r2SCAN run on YRhSb [P-62m], 121Sb Mössbauer spectrum finished: Sb isomer shift relative to InSb = 1.61 mm/s, eQV_zz(Sb) = -4.45 mm/s, Vzz(Sb) = 10.2 ×10²¹ V/m², EFG asymmetry (Sb) = 0.88
r2SCAN run on orthorhombic FNiSb [Pmn2_1], Sb-121 Moessbauer spectrometry finished: Sb isomer shift relative to InSb = -1.75 mm/s, eQV_zz(Sb) = 14.46 mm/s, Vzz(Sb) = -33.0 ×10²¹ V/m², EFG asymmetry (Sb) = 0.42
r2SCAN run on tetragonal Ge3Rh4SbSr2 [P-4m2], Sb-121 Moessbauer spectrometry finished: Sb isomer shift relative to InSb = 1.49 mm/s, eQV_zz(Sb) = 8.10 mm/s, Vzz(Sb) = -18.5 ×10²¹ V/m², EFG asymmetry (Sb) = 0.00
r2SCAN+rVV10 run on hexagonal Bi2Na3SbSr3 [P-62m], Sb-121 Moessbauer spectrometry finished: Sb isomer shift relative to InSb = 1.34 mm/s, eQV_zz(Sb) = 3.05 mm/s, Vzz(Sb) = -6.96 ×10²¹ V/m², EFG asymmetry (Sb) = 0.00
r2SCAN run on monoclinic Ca2CrO6Sb [P2_1/c], Sb-121 Moessbauer spectrometry finished: Sb isomer shift relative to InSb = 8.40 mm/s, eQV_zz(Sb) = 0.64 mm/s, Vzz(Sb) = -1.47 ×10²¹ V/m², EFG asymmetry (Sb) = 0.47
r2SCAN run on Y4Pd15Sb [P4/mmm], 121Sb Mössbauer spectrum finished: Sb isomer shift relative to InSb = 0.47 mm/s, eQV_zz(Sb) = -0.18 mm/s, Vzz(Sb) = 0.40 ×10²¹ V/m², EFG asymmetry (Sb) = 0.00